compound  symmetry  method  result
orthorhombic Cu1 K1 Te3 U1  Cmcm  MACE-MPA-0 (machine-learned potential)  volume of the unit cell (24 atoms) 786.8 Å³
SbAl7P2As6  Pm  hybrid DFT (HSE06)  volume of the unit cell (16 atoms) 368.4 Å³
monoclinic Cd3 S1 Se1 Te2 Zn1  Pm  DFT (r2SCAN)  unit cell volume 233.6 Å³; number of atoms in the cell 8; volume per atom 29.20 Å³
trigonal As1 Ga1 In2 P2  P3m1  PBE+D3(BJ)  volume of the conventional unit cell 148.1 Å³; number of formula units Z 1
tetragonal Hf3 O8 Zr1  P-4m2  DFT (r2SCAN)  cell volume 132.3 Å³; number of atoms in the cell 12
monoclinic Nb2 O11 Tb4  P2  DFT (PBE)  unit-cell volume (Z = 1) 232.4 Å³
tetragonal SrZrO3  I4/mcm  r2SCAN+D3(BJ)-ATM  unit cell volume (Z = 4) 276.6 Å³; volume per atom 13.83 Å³
trigonal Ni1 O8 Pt3  P-3m1  rev-vdW-DF2  unit cell volume (12 atoms) 135.9 Å³
HfZrS4  I-4m2  SevenNet-0+D3(BJ) (machine-learned potential)  cell volume 267.3 Å³; number of formula units Z 2
triclinic Ag1 Al2 Cu1 Te4  P1  DFT (r2SCAN)  volume of the unit cell 466.7 Å³; number of formula units Z 2; volume per atom 29.17 Å³
hexagonal Ag3 Ge1 In2  P6/mmm  hybrid DFT (HSE06)  unit cell volume (6 atoms) 134.5 Å³; volume per atom 22.41 Å³
Li3Cd2IrO6  C2/m  DFT (r2SCAN)  cell volume V (Z = 2) 264.0 Å³
monoclinic Li2 O4 Si1 Zn1  C2/m  MACE-MPA-0 (machine-learned potential)  conventional cell volume 142.6 Å³; number of formula units Z 2
monoclinic Cu2 Ga2 S3 Se1  C2  DFT (r2SCAN)  cell volume V 309.5 Å³; number of formula units Z 2
NaCl-type LiH  -  PET-OMAD-S (machine-learned potential)  unit cell volume 62.41 Å³; number of atoms in the cell 8
hexagonal Mo1 Se1 Te1  P6₃mc  DFT-LDA  volume of the conventional unit cell (Z = 2) 129.5 Å³
tetragonal F6 Ni1 Ta1  I4/mmm  DFT (r2SCAN)  volume of the conventional unit cell 261.5 Å³; number of formula units Z 2
orthorhombic Co1 Cs2 F6 Tl1  Immm  r2SCAN+U  cell volume V (20 atoms) 384.8 Å³
B1 ScSe  -  SevenNet-0 (machine-learned potential)  unit-cell volume 164.4 Å³; number of atoms in the cell 8; volume per atom 20.55 Å³
Ba2Zn6Sn3  P-62m  DFT (r2SCAN)  unit-cell volume (Z = 1) 270.4 Å³
hexagonal Lu3 Th1  P6₃/mmc  DFT (r2SCAN)  unit cell volume 242.1 Å³; number of atoms in the cell 8
hexagonal Li1 Na1 Se2  P6₃/mmc  PET-OMat-S (machine-learned potential)  unit cell volume 186.4 Å³; number of formula units Z 2
tetragonal Ga3 In5 Sb8  I-4m2  DFT (r2SCAN)  unit-cell volume 1051 Å³; number of formula units Z 2; volume per atom 32.83 Å³
tetragonal Ge1 S1 Se1 Sr1  P4/mmm  DFT (PBEsol)  unit cell volume (4 atoms) 99.39 Å³